compound; space group; method; R at λ = 450 nm [%]; R at λ = 550 nm [%]; R at λ = 633 nm [%]; R at λ = 650 nm [%]
monoclinic SrLaGa2; P2_1/m; r2SCAN; 54; 50; 45; 45
Sr2Ga3Al4Sn; P-4m2; r2SCAN; 63; 59; 58; 58
tetragonal MoCrRh6; P4/mmm; r2SCAN; 72; 71; 73; 73
Hf2TiIn; P4/mmm; r2SCAN; 52; 57; 58; 58
orthorhombic La3Rh4P4; Immm; r2SCAN; 44; 44; 49; 48
Hf4NiAs; I422; r2SCAN; 48; 48; 53; 53
RuRh5B4; C2/m; r2SCAN; 48; 53; 60; 61
EuCo2P2; I4/mmm; r2SCAN; 39; 48; 47; 47
cubic PuMgRuRh; F-43m; r2SCAN; 49; 54; 54; 55
orthorhombic ScMg2Ir; Cmcm; r2SCAN; 47; 43; 51; 51
rhombohedral RhPt2Ge3; R-3c; r2SCAN; 55; 54; 58; 57
tetragonal HfTa2Ru3; P4/mmm; r2SCAN; 53; 48; 43; 42
orthorhombic LaIn2S4; Cmcm; r2SCAN; 26; 18; 17; 17
cubic MgIrCuSn; F-43m; r2SCAN; 50; 38; 35; 38
hexagonal Pt2InSn2; P6_3/mmc; r2SCAN; 59; 54; 54; 55
orthorhombic Mg3Rh5Si6; Pmmn; r2SCAN; 47; 49; 55; 56
orthorhombic Y2Cu3In; Fmmm; r2SCAN; 39; 64; 72; 73
monoclinic Ca2AgZn2; C2/c; r2SCAN; 69; 75; 76; 77
monoclinic Y5SbS5; C2/m; r²SCAN+rVV10; 21; 15; 7; 6
cubic Sc6Os7Al16; Fm-3m; r2SCAN; 44; 50; 51; 51
rhombohedral YSc2Pd4Ga; R-3m; r2SCAN; 39; 45; 56; 58
orthorhombic Sc2PdPtGa4; Amm2; r2SCAN; 50; 51; 53; 53
tetragonal BaRuIrB2; I-4m2; r2SCAN; 32; 36; 35; 34
tetragonal La3Se2S; I4/mmm; r²SCAN+rVV10; 20; 19; 48; 55
orthorhombic Pd5Pt; Cmmm; r2SCAN; 69; 72; 75; 76
monoclinic Sc2RuGeSi; C2/m; r2SCAN; 47; 45; 48; 48
ZrCoGe3; Cmmm; r2SCAN; 50; 50; 53; 53
Mg4ZnIn3; P4/mmm; r2SCAN; 83; 85; 80; 79
hexagonal PdAg6Au; P-6m2; r2SCAN; 58; 70; 75; 77
orthorhombic AgZn5Al2; Pbam; r2SCAN; 73; 83; 91; 91
rhombohedral CuSbAsTe; R-3m; r²SCAN+rVV10; 36; 29; 37; 37
cubic EuMgCdTl; F-43m; r2SCAN; 54; 68; 73; 73